DFT results

MoCd<sub>3</sub>N<sub>4</sub> in Pmn2<sub>1</sub>, orthorhombic; r2SCAN; unit cell volume (16 atoms): 243.7 Å³
Mo<sub>3</sub>Nb<sub>2</sub> in R-3m, rhombohedral; HSE06; cell volume (hexagonal axes, 15 atoms): 244.4 Å³; volume per atom: 16.29 Å³
moganite (silica); Vashishta (force field); volume of the unit cell: 460.6 Å³; number of formula units Z: 12; volume per atom: 12.80 Å³
Y<sub>2</sub>TeS in R3m, rhombohedral; OFR2; volume of the unit cell (hexagonal axes): 290.8 Å³; number of formula units Z: 3
Sn<sub>2</sub>FeLiO<sub>6</sub> in R3, rhombohedral; HSE06 (remark: not the ground state); volume of the conventional unit cell (hexagonal axes): 333.2 Å³; number of formula units Z: 3
CrFeO<sub>3</sub> in R-3, rhombohedral; r2SCAN+U; unit cell volume (hexagonal axes, Z = 6): 298.2 Å³
Ge<sub>3</sub>S<sub>4</sub>Se<sub>2</sub> in P3m1, trigonal; r2SCAN+D3(BJ); conventional cell volume: 186.8 Å³; number of formula units Z: 1
AuPtRhSc in Pmmm, orthorhombic; SCAN+rVV10; unit cell volume: 61.82 Å³; number of formula units Z: 1
ScGe2InTe5 in P3m1; rev-vdW-DF2; conventional cell volume: 260.9 Å³; number of atoms in the cell: 9; volume per atom: 28.98 Å³
ReWS3Se in P3m1; PBE+D3(BJ); unit-cell volume: 106.0 Å³; number of atoms in the cell: 6; volume per atom: 17.67 Å³
HgKF<sub>3</sub> in P4/mmm, tetragonal; r2SCAN; unit-cell volume (5 atoms): 83.10 Å³
ScY<sub>2</sub>H<sub>3</sub>I<sub>6</sub> in Cm, monoclinic; r2SCAN+D3(BJ); unit cell volume (Z = 2): 616.1 Å³
HfZrRu2Sb2 in P-4m2; vdW-DF3-opt1; cell volume V: 123.5 Å³; number of atoms in the cell: 6
Bi<sub>4</sub>Hf in P4/mcc, tetragonal; r2SCAN+rVV10; cell volume (Z = 2): 303.0 Å³; volume per atom: 30.30 Å³
Cu<sub>2</sub>Bi<sub>2</sub>Pb<sub>2</sub>O<sub>4</sub>TeSe in Pmma, orthorhombic; r2SCAN+rVV10; cell volume (24 atoms): 449.0 Å³
CoFeHf<sub>2</sub> in P4/mmm, tetragonal; r2SCAN; unit cell volume (Z = 1): 62.72 Å³; volume per atom: 15.68 Å³
LuLaSeS in Cm, monoclinic; PBEsol; unit cell volume: 182.3 Å³; number of atoms in the cell: 8
Sc2ZnSnO6 in P-6m2; rigid-ion Morse (force field); unit cell volume: 123.0 Å³; number of formula units Z: 1
BiCu in Pmma, orthorhombic; r2SCAN+D3(BJ); cell volume V: 171.3 Å³; number of atoms in the cell: 8
TiS<sub>2</sub> (titanium disulfide) in P6<sub>3</sub>mc, hexagonal; LDA; unit cell volume: 106.4 Å³; number of atoms in the cell: 6
SnZnBa<sub>6</sub>O<sub>2</sub> in Pmma, orthorhombic; r2SCAN; unit cell volume (20 atoms): 651.8 Å³; volume per atom: 32.59 Å³
Er<sub>2</sub>CF<sub>2</sub> in P-3m1, trigonal; SevenNet-0 (machine-learned potential) (remark: doubtful: it relaxed to a cell whose proportions differ from the given one's by over 8%); unit cell volume: 78.76 Å³; number of atoms in the cell: 5
SnGeSi2O8 in P1; rigid-ion Morse (force field); unit cell volume (12 atoms): 215.6 Å³
Sn<sub>2</sub>CeCsBr<sub>8</sub> in P-1, triclinic; r2SCAN+U; unit cell volume (12 atoms): 483.0 Å³; volume per atom: 40.25 Å³
AlLuO3 in P3m1; PBEsol; unit cell volume (5 atoms): 57.03 Å³
OsSc<sub>2</sub>Li in Fm-3m, cubic; r2SCAN; cell volume (16 atoms): 276.0 Å³
Al<sub>3</sub>In<sub>2</sub>MgY<sub>3</sub>La<sub>3</sub> in Imm2, orthorhombic; PBEsol; volume of the conventional unit cell (Z = 2): 626.9 Å³
PdNaKF<sub>4</sub> in Fmm2, orthorhombic; SevenNet-l3i5+D3(BJ) (machine-learned potential); unit cell volume: 454.7 Å³; number of formula units Z: 4
LaEu<sub>4</sub>Ba in P4/mmm, tetragonal; r2SCAN; unit cell volume: 274.2 Å³; number of atoms in the cell: 6; volume per atom: 45.70 Å³
Zn<sub>4</sub>Pt<sub>3</sub>Mn in I4/mmm, tetragonal; r2SCAN; volume of the unit cell (Z = 2): 227.2 Å³; volume per atom: 14.20 Å³
δ-yttrium dihydride; r2SCAN; conventional cell volume: 140.8 Å³; number of formula units Z: 4
gamma′-PdFe<sub>3</sub>N; r2SCAN; unit-cell volume: 56.90 Å³; number of formula units Z: 1